DFT results

[LDA] PbBiVO5 in P-1: computed bandgap = 2.70 eV
[HSE06] Ga3GeSbAs2 in Imm2: computed bandgap = 0.85 eV
[HSE06] (100)-oriented tetragonal Nb8Au surface in I4/mmm, no. 139, 4.8 Å thin film: computed bandgap = 0.00 eV
[r2SCAN] tetragonal Sc2NbRu5B2 in P4/mbm, no. 127: computed bandgap = 0.00 eV